Calculated properties

According to PET-OMat-S (machine-learned potential), CrMoSi₂ (P2₁) has a unit cell volume (Z = 2) of 107.2 Å³.
At the PBE level, strontium zirconium trioxide (SrZrO₃) (P4mm) shows a unit cell volume (Z = 1) of 72.64 Å³ and a volume per atom of 14.53 Å³.
According to MS-B86bl, BaMgF2 (R-3m) has a unit cell volume (hexagonal axes) of 292.0 Å³ and a number of formula units Z of 3.
According to PET-OMat-S (machine-learned potential), Mo₂Ru₅W (Fmm2) has a unit cell volume (Z = 4) of 466.2 Å³.
According to r²SCAN, As₃Sn (R3̄m) has a unit cell volume (hexagonal axes, 24 atoms) of 585.8 Å³ and a volume per atom of 24.41 Å³.
At the PET-OMat-S (machine-learned potential) level, tungsten monocarbide (WC) (P6₃mc) shows a unit cell volume (4 atoms) of 51.25 Å³.
At the PBE level, AsGeNi₂ (Pmmn) shows a unit cell volume of 114.1 Å³ and a number of formula units Z of 2.
At the r2SCAN-L level, CGaSc₂Y (P4/mmm) shows a unit cell volume of 96.93 Å³ and a number of formula units Z of 1.